CsHg2MnCl8 [P-1] by r2SCAN+U+rVV10 → principal EFG component Vzz at the Cs site -9.47 ×10²¹ V/m², Cs quadrupolar asymmetry parameter ηQ 0.52, abs(CQ) for Cs 0.785 MHz, Cs NQR frequency ν_NQR (highest line) 0.164 MHz
monoclinic AuSnP2 [C2/m] by r2SCAN meta-GGA → principal EFG component Vzz at the Sn site 10.6 ×10²¹ V/m², Sn quadrupolar asymmetry parameter ηQ 0.51, principal EFG component Vzz at the P site -5.03 ×10²¹ V/m², P quadrupolar asymmetry parameter ηQ 0.87
orthorhombic BaSrAu [Pbca] by r2SCAN meta-GGA → principal EFG component Vzz at the Ba site 4.76 ×10²¹ V/m², Ba quadrupolar asymmetry parameter ηQ 0.23, abs(CQ) for Ba 27.1 MHz, Ba NQR frequency ν_NQR (highest line) 13.7 MHz, principal EFG component Vzz at the Sr site 4.81 ×10²¹ V/m², Sr quadrupolar asymmetry parameter ηQ 0.25
YSc2MgAu4 [R-3m] by r2SCAN meta-GGA → principal EFG component Vzz at the Y site -4.97 ×10²¹ V/m², Y quadrupolar asymmetry parameter ηQ 0.00, principal EFG component Vzz at the Sc site 2.94 ×10²¹ V/m², Sc quadrupolar asymmetry parameter ηQ 0.00, abs(CQ) for Sc 15.6 MHz, Sc NQR frequency ν_NQR (highest line) 3.35 MHz
tetragonal DyRu2Ge2 [I4/mmm] by r2SCAN meta-GGA → principal EFG component Vzz at the Ru site 4.54 ×10²¹ V/m², Ru quadrupolar asymmetry parameter ηQ 0.00, abs(CQ) for Ru 50.5 MHz, Ru NQR frequency ν_NQR (highest line) 15.1 MHz, principal EFG component Vzz at the Ge site 6.76 ×10²¹ V/m², Ge quadrupolar asymmetry parameter ηQ 0.00
monoclinic Y2Ir2Zn [C2/c] by r2SCAN meta-GGA → principal EFG component Vzz at the Y site 8.43 ×10²¹ V/m², Y quadrupolar asymmetry parameter ηQ 0.68, principal EFG component Vzz at the Zn site -8.22 ×10²¹ V/m², Zn quadrupolar asymmetry parameter ηQ 0.32, abs(CQ) for Zn 24.3 MHz, Zn NQR frequency ν_NQR (highest line) 7.13 MHz
monoclinic Ag7Zn2Sn2 [Cm] by r2SCAN meta-GGA → principal EFG component Vzz at the Sn site 7.80 ×10²¹ V/m², Sn quadrupolar asymmetry parameter ηQ 0.39
orthorhombic ZnInON [Pmc21] by r2SCAN meta-GGA → principal EFG component Vzz at the N site -1.39 ×10²¹ V/m², N quadrupolar asymmetry parameter ηQ 0.37, abs(CQ) for N 0.689 MHz, N NQR frequency ν_NQR (highest line) 0.581 MHz
orthorhombic SrAg2AlS4 [I222] by r2SCAN meta-GGA → principal EFG component Vzz at the Ag site 9.18 ×10²¹ V/m², Ag quadrupolar asymmetry parameter ηQ 0.68, principal EFG component Vzz at the Sr site -2.36 ×10²¹ V/m², Sr quadrupolar asymmetry parameter ηQ 0.03, abs(CQ) for Sr 17.4 MHz, Sr NQR frequency ν_NQR (highest line) 2.90 MHz
monoclinic Y4SiAsS2 [P2/m] by r2SCAN meta-GGA → principal EFG component Vzz at the Si site -0.26 ×10²¹ V/m², Si quadrupolar asymmetry parameter ηQ 0.94, principal EFG component Vzz at the As site 1.89 ×10²¹ V/m², As quadrupolar asymmetry parameter ηQ 0.28, abs(CQ) for As 14.2 MHz, As NQR frequency ν_NQR (highest line) 7.20 MHz
orthorhombic BaCeCuTeSe2 [Cmcm] by r2SCAN+rVV10 → principal EFG component Vzz at the Ba site -4.55 ×10²¹ V/m², Ba quadrupolar asymmetry parameter ηQ 0.60, abs(CQ) for Ba 25.9 MHz, Ba NQR frequency ν_NQR (highest line) 13.7 MHz, principal EFG component Vzz at the Cu site -1.25 ×10²¹ V/m², Cu quadrupolar asymmetry parameter ηQ 0.78
monoclinic Pt3Ge [C2/m] by r2SCAN meta-GGA → principal EFG component Vzz at the Ge site -4.68 ×10²¹ V/m², Ge quadrupolar asymmetry parameter ηQ 0.10, abs(CQ) for Ge 22.2 MHz, Ge NQR frequency ν_NQR (highest line) 3.69 MHz
tetragonal CaFe2As2 (Ca122) [I4/mmm] by r2SCAN meta-GGA → principal EFG component Vzz at the As site -1.84 ×10²¹ V/m², As quadrupolar asymmetry parameter ηQ 0.20, abs(CQ) for As 13.8 MHz, As NQR frequency ν_NQR (highest line) 6.96 MHz
trigonal Mg2Ga2Te5 [P-3m1] by r2SCAN+rVV10 → principal EFG component Vzz at the Mg site 0.084 ×10²¹ V/m², Mg quadrupolar asymmetry parameter ηQ 0.00, abs(CQ) for Mg 0.406 MHz, Mg NQR frequency ν_NQR (highest line) 0.122 MHz, principal EFG component Vzz at the Ga site -5.19 ×10²¹ V/m², Ga quadrupolar asymmetry parameter ηQ 0.00
orthorhombic EuY2TaO7 [Cmcm] by r2SCAN meta-GGA → principal EFG component Vzz at the Y site -8.74 ×10²¹ V/m², Y quadrupolar asymmetry parameter ηQ 0.90, principal EFG component Vzz at the Ta site 31.5 ×10²¹ V/m², Ta quadrupolar asymmetry parameter ηQ 0.31, abs(CQ) for Ta 2413 MHz, Ta NQR frequency ν_NQR (highest line) 512 MHz
monoclinic KCuCrSe2S [P21/m] by r2SCAN meta-GGA → principal EFG component Vzz at the K site -1.47 ×10²¹ V/m², K quadrupolar asymmetry parameter ηQ 0.35, abs(CQ) for K 2.14 MHz, K NQR frequency ν_NQR (highest line) 1.09 MHz, principal EFG component Vzz at the Cu site 3.58 ×10²¹ V/m², Cu quadrupolar asymmetry parameter ηQ 0.85